DFT results

r2SCAN gives NiCuAl (Cmcm, no. 63) an enthalpy of formation of -0.41 eV atom⁻¹.

HSE06 predicts that TlPbLaSi3O9 (P-1) (temperature: 300) has a c-axis κl at room temperature obtained by solving the BTE at the HSE06 level of 0.79 W/mK.

r²SCAN+rVV10 gives tetragonal Y2BiO2 (103) deposited on cubic Cu (111), lattice match 3 a work of interfacial separation of 1.51 J/m², a shortest interfacial contact distance of 2.06 Å and a ΔΦ (Y2BiO2 relative to Cu) of -1.45 eV.

r²SCAN+rVV10 predicts that CsDyBeSe3 (P21/m, no. 11) has an electric field gradient Vzz at Cs of -8.00 ×10²¹ V/m², a Cs quadrupolar asymmetry parameter ηQ of 0.57, a Cs quadrupolar coupling constant CQ (absolute value) of 0.663 MHz, a max. NQR freq. (Cs) of 0.137 MHz, an electric field gradient Vzz at Be of -0.28 ×10²¹ V/m² and a Be quadrupolar asymmetry parameter ηQ of 0.21.

r²SCAN+rVV10 predicts that Li3Ti4PdPt3In3Sn (Cm, no. 8) has an average volume per atom of 16.5 Å³/atom.

r2SCAN predicts that Sr2Al2SiO7 (P21) has a lattice vibrational free energy at 50 K of 80 meV atom⁻¹, a lattice vibrational free energy at 100 K of 79 meV atom⁻¹, a lattice vibrational free energy at 200 K of 71 meV atom⁻¹, a lattice vibrational free energy at 298 K of 56 meV atom⁻¹, a lattice vibrational free energy at 600 K of -22 meV atom⁻¹ and a lattice vibrational free energy at 1000 K of -180 meV atom⁻¹.

r2SCAN predicts that VFeGa (I4mm, no. 107) has a lattice parameter a of 2.848 Å, a lattice parameter c of 9.058 Å, a volumetric mass density of 7.979 g/cc and an avg. NN distance rNN of 2.441 Å.

r2SCAN gives a dilute Ru solute in NiGe2 (Cmce) (remark: it replaces Ni; with a chemical potential of -0.53 eV for the replaced atom) an enthalpy of solution from the pure element of -0.87 eV.

r²SCAN with spin–orbit coupling gives electrons in Mg7Si8O22(O2) (C2/m, no. 12) (remark: The electrons are so heavy that they may hop rather than move in bands, which the calculation assumes) a S at carrier concentration 1e+18 cm⁻³ and T = 600 K of -705 μV/K, a S at carrier concentration 1e+19 cm⁻³ and T = 600 K of -506 μV/K, a S at carrier concentration 1e+20 cm⁻³ and T = 600 K of -306 μV/K and a S at carrier concentration 1e+21 cm⁻³ and T = 600 K of -88 μV/K.

r²SCAN+rVV10 gives Fr4CuSb2Cl12 (C2/m) a density of states at the Fermi level with spin-orbit coupling of 0.11 per eV per atom.

r²SCAN+rVV10 predicts that Y5TeSe5 (C2/m, no. 12) has an average Bader charge of Y of 1.78 e, an average Bader charge of Te of -1.59 e and an average Bader charge of Se of -1.46 e.

optB88-vdW gives HfTaAg (P4/nmm) an enthalpy of formation of -0.07 eV atom⁻¹.